Simulation summary

Within r2SCAN+rVV10, Sb(SeH)Se (space group Pnma) is found to have a V/N of 23 Å^3/atom.
TaCu₈ (space group I4/mmm) was studied in EAM (force field), where its V/N equals 12 Å^3/atom.
Within DFT-r2SCAN, BiAmV₂O₈ (space group I4̄m2) is found to have a V/N of 14 Å^3/atom.
Ti₅In (space group P6̄2m) (+0.5% (0001) biaxial strain) was studied in DFT-PBEsol, where its V/N equals 17 Å^3/atom.
Within DFT-r2SCAN, La2Pd4GeSi3 (space group P-4m2) is found to have a V/N of 19 Å^3/atom.
Within DFT-PBEsol, La₃Ga₂ (space group I4/mmm) (+3% (001) biaxial strain) is found to have a V/N of 27 Å^3/atom.
CaPdSb2O6 (space group R3) was studied in DFT-r2SCAN (remark: doubtful: this method may have relaxed the cell to another structure than the given one), where its V/N equals 15 Å^3/atom.
Within r2SCAN+U, La₂NpO₆ (space group C2/m) is found to have a V/N of 14 Å^3/atom.